Computed values

With GGA-PBE, we obtain for NaBiTi2O6 (space group C2/m, #12) a cell volume V (20 atoms) of 315.3 Å³.
Calculations on SnMg3O4 (space group R-3m, #166) with r²SCAN yield a cell volume V (hexagonal axes) of 258.0 Å³, a number of formula units Z of 3 and a volume per atom of 10.75 Å³.
Calculations on K2Pt (space group Fm-3m) with DFT-LDA yield a cell volume V (Z = 4) of 383.9 Å³.
Calculations on Ti4TcSi3 (space group I4/mcm, #140) with r²SCAN yield a cell volume V of 474.2 Å³ and a number of atoms in the cell of 32.